Calculated properties

formula, symmetry, case, experiment, method, result
zincblende AlAs, -, +2% (111) biaxial strain, "unstrained AlAs (sphalerite, F-43m): electronic permittivity 8.16 (extrapolated to high frequency); unstrained AlAs (zincblende, F-43m): refractive index 3.178 (298 K, at band-gap photon energy)", r2SCAN meta-GGA, lowest optical-branch frequency at the BZ center (negative for an imaginary mode) 341.5 cm⁻¹; average ε∞ 8.368; direction-averaged n(0) 2.893; ne − no -0.044
BeTe2Zn, Cm, -, -, r2SCAN+rVV10 and r2SCAN, effective e33 along the optimum direction 0.14 C/m²; maximum longitudinal piezoelectric strain constant 1.7 pC/N; largest piezoelectric shear constant d 3.2 pC/N; magnitude of dh 0.1 pC/N; max. longitudinal piezo voltage constant g 20.0 mV m/N; max. coupling kt² 0.2 %
α-Pt2Si(101)/monoclinic ZnWO4(010), -, -, -, r2SCAN+rVV10, shortest nearest-neighbor distance across the interface 2.25 angstrom; dipole potential step across the interface 0.287 eV
BiCa12Pd6, Im-3, -, -, r2SCAN meta-GGA, reflectivity at 450 nm 48 %; reflectivity at 550 nm 49 %; reflectivity at 633 nm 42 %; reflectivity at 650 nm 43 %